Computed values

Within r2SCAN, Mg2Ta2Mo3N8 (space group No. 63) is found to have a magnetic moment of 0.00 μB per atom.
Within r2SCAN+rVV10 with HSE06 band edges, PbTe (100) [Fm-3m]/InP (110) [F-43m] is found to have a valence offset (film less substrate) of 0.498 eV.
Within r2SCAN, Sr2Ni2In3 (space group C2/m) is found to have an elastic constant (C46) of 0.4 GPa.
Within HSE06, AgCu2SiF8 (space group No. 2) is found to have a theoretical band gap of 0.65 eV.
Within PBEsol, H2CdF4 (space group No. 12) (pressurized to 2.5 GPa) is found to have an electron effective mass of 0.48 electron masses.
Ag3FeV2O8 (space group No. 15) (at T = 300 K) was studied in r2SCAN+U, where its lattice thermal conductivity equals 0.95 W/(m K), its isotopically pure lattice thermal conductivity equals 0.95 W/(m K), its lattice thermal conductivity in 100 nm grains equals 0.92 W/(m K), its lattice thermal diffusivity equals 0.37 mm²/s, its isochoric heat capacity equals 2.55 MJ/(m³ K) and its heat capacity weighted anharmonic linewidth percent of frequency equals 6.1.
Within r2SCAN, ZrVO4 (space group No. 13) (remark: without scattering by spins) is found to have a lattice thermal conductivity along a at 300 K by the Boltzmann equation in r2SCAN of 9.55 W/(m K), a lattice thermal conductivity along b at 300 K by the Boltzmann equation in r2SCAN of 6.31 W/(m K), a lattice thermal conductivity along c at 300 K by the Boltzmann equation in r2SCAN of 10.27 W/(m K), a mean lattice thermal conductivity with one isotope of each element at 300 K by the Boltzmann equation in r2SCAN of 8.84 W/(m K) and a lattice thermal conductivity in its best direction at 300 K by the Boltzmann equation in r2SCAN of 10.79 W/(m K).
The Au_i defect in a-Al–O (40 at.% Al and 60 at.% O) (arithmetic mean over sites) was studied in HSE06 (remark: this method missed its lab check; a learned potential made the glass; only 3 of 6 sites gave a value), where its vertical level above valence band (charge +1 to 0) equals 5.09 eV and its vertical level below conduction band (charge +1 to 0) equals 0.37 eV.
Within r2SCAN, SrMgAu2Ga2 (space group No. 164) is found to have a volume of 21.4 Å³ per atom.
Tl3AsSe3 (space group R3m) was studied in optB86b-vdW, where its bulk modulus equals 23 GPa.
Within r2SCAN + SOC, p-type carriers in As2SeS2 (space group No. 14) (remark: The undoped crystal's own electrons and holes change the coefficient by 10 μV/K or more up to 10¹⁸ per cm³ at 900 K, and the second set's often at heavier doping and lower temperature too. Those values hang on the gap, and on giving electrons and holes the same relaxation time. r2SCAN usually makes a gap too narrow. HSE06 gives these bands a gap of 1.80 eV) is found to have a Seebeck coefficient at 900 K (doping 1e+18 per cm³) of 707 μV/K, a Seebeck coefficient at 900 K (doping 1e+19 per cm³) of 521 μV/K, a Seebeck coefficient at 900 K (doping 1e+20 per cm³) of 325 μV/K and a Seebeck coefficient at 900 K (doping 1e+21 per cm³) of 145 μV/K.
Within r2SCAN, Sr6ZnRu2O12 (space group No. 12) is found to have a largest spin moment within a sphere of 1.42 μB.
C14H10IN (space group No. 9) was studied in r2SCAN+rVV10, where its nearest neighbours (C–H) equals 1.08 Å, its nearest neighbours (C–C) equals 1.37 Å, its nearest neighbours (C–N) equals 1.39 Å and its nearest neighbours (C–I) equals 2.07 Å.
NaIn2Bi (space group No. 63) was studied in r2SCAN+rVV10, where its formation energy equals -0.17 eV per atom.
Ti2PtAl3 (space group No. 65) (strained +4.5% in shear between [100] and [010]) was studied in r2SCAN, where its mean distance to the nearest neighbour equals 2.685 Å, its shortest distance from Pt to its first shell of neighbours equals 2.666 Å and its longest distance from Pt to its first shell of neighbours equals 2.830 Å.
Within r2SCAN, ADP (NH6PO4) (space group No. 122) is found to have a mean Bader charge (N) of -1.19 e, a mean Bader charge (H) of 0.56 e, a mean Bader charge (P) of 3.88 e and a mean Bader charge (O) of -1.52 e.
FeNiP4 (space group No. 10) was studied in r2SCAN, where its states at the Fermi level equals 0.14 per eV per atom.
Within r2SCAN, SrRh6Ga12 (space group No. 166) is found to have an absorption of a small sphere in water (400 to 700 nm) of 16 μm²/μm³ and an absorption of a small sphere in water (700 to 1350 nm) of 6.0 μm²/μm³.
Ba8Bi4O17 (space group No. 8) was studied in r2SCAN + SOC, where its valence spin splitting equals 0.00 meV, its conduction spin splitting equals 7 meV and its conduction spin splitting coefficient α equals 0.10 eV Å.
Zr3V3C (space group No. 227) was studied in PBEsol+DMFT, where its largest lasting moment of a d shell in the paramagnet equals 0.461 μB and its largest instantaneous moment of a d shell equals 1.978 μB.
Within HSE06, MgV4O10 (space group Amm2) is found to have a theoretical least direct gap of 1.91 eV.
Na2CePaTe4 (space group No. 10) was studied in r2SCAN+rVV10, where its magnetisation equals 0.13 T and its spin polarisation at Fermi level equals 97 %.
Sc2HfZrN4 (space group No. 10) was studied in r2SCAN, where its wavelength (dip in reflectance) equals 480 nm and its reflectance (dip in reflectance) equals 1 %.
TlRh5S8 (space group P-1) (temperature: 600, bands: hse06, carriers: holes, doping: 19) was studied in AMSET without the carriers' screening of phonons (r2SCAN's bands fitted to HSE06's, with spin-orbit coupling), where its Seebeck coefficient with 10¹⁹ holes per cm³ at 600 K by AMSET equals 460 μV/K, its peak power factor with holes at 600 K by AMSET equals 9.6 μW/(cm K²), its peak power factor with holes at 600 K by AMSET along the best axis equals 11.9 μW/(cm K²), its ratio of the best axis's peak power factor with holes at 600 K by AMSET to the worst axis's at that doping equals 1.7 and its peak figure of merit with holes at 600 K for an assumed lattice equals 0.49.